Simulation summary

According to r2SCAN, Hf11TiO12N8 (Pmm2, no. 25) has a volume of the unit cell of 440.0 Å³, a number of formula units Z of 1 and a volume per atom of 13.75 Å³. At the r2SCAN level, Mn2InB2 (Cmmm, no. 65) shows a unit cell volume (Z = 2) of 103.1 Å³. According to r2SCAN, MoCrAl (I4mm, no. 107) has a unit cell volume of 85.74 Å³ and a number of formula units Z of 2. According to r2SCAN, Ba2Pt3CuSn4 (P-4m2, no. 115) has a volume of the unit cell of 241.1 Å³, a number of formula units Z of 1 and a volume per atom of 24.11 Å³. According to MACE-MPA-0 (machine-learned potential), Ti2V4Pd3 (Fmm2, no. 42) has a volume of the unit cell of 535.1 Å³, a number of atoms in the cell of 36 and a volume per atom of 14.87 Å³. According to r2SCAN, Hf4GaSnN2 (P-6m2, no. 187) has a cell volume V (Z = 1) of 127.8 Å³ and a volume per atom of 15.98 Å³. According to r2SCAN, MgS (F-43m, no. 216) has a cell volume V of 182.0 Å³ and a number of atoms in the cell of 8. At the SevenNet-0 (machine-learned potential) level, ordered K0.5Na0.5NbO3 (R3m, no. 160) shows a conventional cell volume (hexagonal axes, 30 atoms) of 401.2 Å³ and a volume per atom of 13.37 Å³. At the SevenNet-0 (machine-learned potential) level, VMoSi4 (C2/m, no. 12) shows a cell volume V of 159.2 Å³ and a number of atoms in the cell of 12. According to PBE, Ba3ZrSn2O9 (Cmmm, no. 65) has a unit cell volume (30 atoms) of 448.7 Å³. According to HSE06, BiOF (P4_2/m, no. 84) has a unit-cell volume of 225.0 Å³, a number of atoms in the cell of 12 and a volume per atom of 18.75 Å³. According to r2SCAN, TiNiPt2Ga2 (Amm2, no. 38) has a unit cell volume of 170.9 Å³ and a number of atoms in the cell of 12. At the optB86b-vdW level, Ti6PdSb2 (P-62m) shows a cell volume V (Z = 1) of 160.9 Å³. According to PBEsol, PbSn4CdSe6 (P2/m, no. 10) has a volume of the unit cell (Z = 1) of 313.0 Å³. At the r2SCAN level, Ca2OsO6 (P4_2/mnm, no. 136) shows a unit cell volume of 247.1 Å³, a number of atoms in the cell of 18 and a volume per atom of 13.73 Å³. At the PBEsol level, ErSc2Ga4 (I4/mmm, no. 139) shows a cell volume (14 atoms) of 272.5 Å³. According to rev-vdW-DF2, ordered Al0.25Ga0.75Te0.25Se0.25S0.5 (Cm, no. 8) has a volume of the unit cell (16 atoms) of 396.5 Å³. At the r2SCAN level, MgCd3Zn2Te2S4 (Cm) shows a cell volume V of 620.4 Å³ and a number of formula units Z of 2. At the PBEsol level, ordered LiHf0.5Zr1.5N3 (Cm, no. 8) shows a volume of the unit cell of 277.5 Å³, a number of atoms in the cell of 24 and a volume per atom of 11.56 Å³. According to PET-OMAD-S (machine-learned potential), BaLaCuS2Te (Cmcm, no. 63) has a unit cell volume of 690.7 Å³ and a number of formula units Z of 4. According to r2SCAN+SOC, CaY4 (I4/m, no. 87) has a conventional cell volume (10 atoms) of 346.5 Å³. At the PBE+U level, Gd3Ge2Si3 (P-62c, no. 190) shows a unit-cell volume of 337.6 Å³, a number of formula units Z of 2 and a volume per atom of 21.10 Å³. According to SevenNet-0+D3(BJ) (machine-learned potential), MgGeP2 (I-42d) has a unit cell volume of 348.4 Å³, a number of formula units Z of 4 and a volume per atom of 21.78 Å³. According to AM05, ZnSiF6 (R-3, no. 148) has a unit cell volume (hexagonal axes) of 259.5 Å³ and a number of formula units Z of 3.